Simulation summary

Experiment gives Zr3Al (Pm-3m) a = 4.372 Å (Cu3Au type) and a density of 5.971 g/cm³ (X-ray density). When L12 Zr3Al is calculated with GGA-PBEsol, the unit-cell edge length a is 4.329 Å, the D_calc is 6.153 g/cc and the average nearest-neighbour interatomic distance is 3.061 Å. When ordered PbS0.25Se0.75 [Pmmm] is calculated with GGA-PBEsol, the isotropic shear modulus μ (Hill approximation) is 30.73 GPa and the polycrystalline Young's modulus (Hill) is 77.75 GPa. We ran r²SCAN on TaNiP [Pnma] and found that its E_form is -0.8 eV atom⁻¹. We ran GGA-PBE on strontium monochloride [Fm-3m] and found that its D_calc is 3.49 g/cc, its formation energy with respect to competing phases is 338 meV per atom, its atomization energy per atom is 3.09 eV atom⁻¹ and its total density of states (TDOS) at E_F is 0.70 per eV per atom. We ran GGA-PBEsol on KH2PO3S [Cm] and found that its static dielectric constant is 7. When Cu3CrF12 [P21/m] is calculated with r²SCAN+U, the D_calc is 4.15 g/cc and the formation energy with respect to competing phases is 17 meV per atom. When InPaF6 [R-3] is calculated with HSE06, on r²SCAN's cells, the HSE06 gap pressure coefficient ∂E_g/∂p is -342.8 meV per GPa and the dE_g/d(ln V) (HSE06) is 5.78 eV. We ran r²SCAN on ReO3-type calcium zirconium hexafluoride and found that its ion-clamped dielectric constant is 1.90, its min. optical phonon freq. is 18 cm^-1, its highest Γ-point phonon frequency including LO–TO splitting is 629 cm^-1, its refractive index for light polarised along the slowest principal axis is 1.38 and its maximum principal-axis Born charge Z* for Zr is 4.49 e. When Cs2MnPdCl6 [P4/mmm] is calculated with r²SCAN+U, the D_calc is 4.05 g/cc and the formation energy with respect to competing phases is 17 meV per atom. When Hf3Ru2Pt7 [P4/mmm] is calculated with r²SCAN, the magnetization M is 0.0 μB per atom. When CrReO5 [C2/c] is calculated with r²SCAN+rVV10, the D_calc is 5.51 g/cc, the formation energy with respect to competing phases is 185 meV per atom, the atomization energy per atom is 5.51 eV atom⁻¹ and the total density of states (TDOS) at E_F is 0.22 per eV per atom. When a (110)-oriented molybdenum tetraboride surface [Immm] (t_film = 10.2 Å) is calculated with GGA-PBE, the workfunction is 5.0 eV.